Simulation summary

Within PET-OMat-S (machine-learned potential), B4P2BiSb (P-4m2) is found to have a unit cell volume (Z = 1) of 122.5 Å³.
W3S5Se (P3m1) was studied in optPBE-vdW, where its unit cell volume equals 174.1 Å³ and its number of formula units Z equals 1.